Calculated properties

Formula & Symmetry & Functional & Result \\
\hline
KTlZn$_2$Cl$_8$ & C2/m & r2SCAN+rVV10 & band centre from the valence band top (filled shells, Zn 3d) -5.18 eV; electrons per atom (filled shells, Cl 3p) 5.6; band centre from the valence band top (filled shells, Cl 3p) -1.67 eV \\
KLaTeSe & R3m & r2SCAN+rVV10 & band centre from the valence band top (filled shells, Te 5s) -9.46 eV; electrons per atom (filled shells, Te 5p) 4.8; band centre from the valence band top (filled shells, Te 5p) -1.03 eV; electrons per atom (filled shells, Se 4p) 4.9; band centre from the valence band top (filled shells, Se 4p) -1.66 eV \\